DFT results

At the r²SCAN+rVV10 level, Cs2MnO2 (I4/mmm) shows a unit cell volume (10 atoms) of 264.0 Å³. According to r²SCAN+rVV10, Lu2SnI2 (P-3m1) has a unit cell volume (Z = 1) of 166.9 Å³. At the HSE06 level, CsK2Lu3O6 (P-3m1) shows a unit cell volume of 193.8 Å³ and a number of atoms in the cell of 12. At the PBEsol level, Al2GaPAs2 (Imm2) shows a unit cell volume of 263.6 Å³, a number of formula units Z of 2 and a volume per atom of 21.97 Å³. At the r2SCAN level, CaNiIn4 (Cmcm) shows a unit cell volume (Z = 4) of 536.9 Å³. At the MACE-MPA-0 (machine-learned potential) level, TiTaNbRh (F-43m) shows a unit cell volume of 263.6 Å³ and a number of atoms in the cell of 16. According to PBEsol, L21 TiCo2Si has a unit cell volume of 183.5 Å³, a number of atoms in the cell of 16 and a volume per atom of 11.47 Å³. At the PET-OMat-S (machine-learned potential) level, TaWSi4 (Cmmm) shows a unit cell volume (Z = 2) of 170.5 Å³. At the r2SCAN level, Co3CuGa4 (P4/mmm) shows a unit cell volume of 96.24 Å³, a number of formula units Z of 1 and a volume per atom of 12.03 Å³. According to PBEsol, 4H-GeC (P63mc) has a unit cell volume (Z = 4) of 94.97 Å³ and a volume per atom of 11.87 Å³. According to AM05, pseudobrookite MgTi2O5 has a unit cell volume of 366.2 Å³ and a number of formula units Z of 4. According to PBE, TiVO4 (Cmmm) has a unit cell volume (12 atoms) of 125.2 Å³. At the PBEsol level, AlInAsSb (R3m) shows a unit cell volume (hexagonal axes) of 344.1 Å³, a number of atoms in the cell of 12 and a volume per atom of 28.68 Å³. According to PET-OMat-S (machine-learned potential), Hf2ZrGeO8 (Amm2) has a unit cell volume of 270.1 Å³ and a number of atoms in the cell of 24. According to PET-MAD-S 1.6 (machine-learned potential), In4GaN5 (R-3m) has a unit cell volume (hexagonal axes) of 358.5 Å³ and a number of formula units Z of 3. According to r2SCAN, Li2(BH4)(NH2) (R-3) has a unit cell volume (hexagonal axes) of 1589 Å³ and a number of atoms in the cell of 180. According to r2SCAN, ThRu2Si2 (I4/mmm) has a unit cell volume of 172.6 Å³, a number of formula units Z of 2 and a volume per atom of 17.26 Å³. At the MACE-MPA-0 (machine-learned potential) level, arsenopyrite-type FeAsSe shows a unit cell volume (12 atoms) of 189.1 Å³. According to vdW-DF-cx, SbSeI (Pnma) has a unit cell volume (Z = 4) of 369.2 Å³. According to r2SCAN, TiMnAs (P-62m) has a unit cell volume (9 atoms) of 132.1 Å³. At the PBE level, PbAl4 (R-3m) shows a unit cell volume (hexagonal axes, 15 atoms) of 309.1 Å³. At the r2SCAN level, Ta3Mo13 (Amm2) shows a unit cell volume of 513.0 Å³ and a number of formula units Z of 2. At the r2SCAN level, Cs2Na2ZrS3Se (P1) shows a unit cell volume of 339.9 Å³, a number of atoms in the cell of 9 and a volume per atom of 37.77 Å³. At the LDA level, Sc2Ag3 (I4/mmm) shows a unit cell volume (Z = 2) of 180.1 Å³.